ZnSnSiO$_5$ (#15) by r²SCAN+rVV10 → total spin moment per formula unit 0.00 μB
Tl4(I2)(IO3)2I2 (P-1) by r²SCAN+rVV10 → total spin moment per formula unit 0.00 μB
TiGeWO$_6$ (#9) by r²SCANh → total spin moment per formula unit 0.00 μB
TiPdP (#189) by r2SCAN meta-GGA → total spin moment per formula unit 0.62 μB
VWSi (F-43m) by DFT (PBEsol) (remark: another spin order may be lower) → total spin moment per formula unit 0.96 μB
monoclinic Pb$_3$S$_6$Tl$_2$U (C2/m) by r²SCAN+rVV10 → total spin moment per formula unit 0.00 μB
Y$_6$InGa$_2$ (#71) by r2SCAN meta-GGA → total spin moment per formula unit 0.00 μB
CoRh (Amm2) by r2SCAN meta-GGA (remark: another spin order may be lower) → total spin moment per formula unit 2.89 μB
TiRh$_3$Ga$_2$ (#67) by r2SCAN meta-GGA → total spin moment per formula unit 0.00 μB
Be4In5Ir3S16 (P-1) by HSE06 hybrid DFT → total spin moment per formula unit 0.00 μB
BaMnP2S8 (P-3) by HSEsol → total spin moment per formula unit 3.0 μB
Na$_3$CrV$_2$Se$_6$ (#12) by r2SCAN meta-GGA → total spin moment per formula unit 7.00 μB
Cs$_2$AuP (#63) by r²SCAN+rVV10 → total spin moment per formula unit 0.00 μB
Ru$_4$ZnP$_2$ (#139) by r2SCAN meta-GGA → total spin moment per formula unit 0.00 μB
Rb$_2$LiPS$_4$ (#70) by r2SCAN meta-GGA → total spin moment per formula unit 0.00 μB
In$_2$PaBr$_6$ (#14) by r²SCAN+rVV10 → total spin moment per formula unit 1.00 μB
CoPt$_6$Fe$_5$ (#65) by r2SCAN meta-GGA (remark: another spin order may be lower) → total spin moment per formula unit 19.97 μB
MnAu$_3$ (#194) by HSE06 hybrid DFT (remark: not the ground state) → total spin moment per formula unit 4.59 μB
Hf$_2$WCoB$_4$ (#71) by DFT (PBE) → total spin moment per formula unit 0.00 μB
tetragonal perovskite PbTiO$_3$ by r²SCANh → total spin moment per formula unit 0.00 μB
AlMo$_4$N$_5$ (#160) by r2SCAN meta-GGA → total spin moment per formula unit 0.00 μB
Ti$_2$Co$_3$RhIn$_2$ (#224) by DFT (PBEsol) (remark: the magnetic order is undecided) → total spin moment per formula unit 2.03 μB
CdIn2SiN4 (Pmn21) by r2SCAN meta-GGA → total spin moment per formula unit 0.00 μB
Y$_2$Zr$_3$Ru$_2$ (#15) by r2SCAN meta-GGA → total spin moment per formula unit 0.00 μB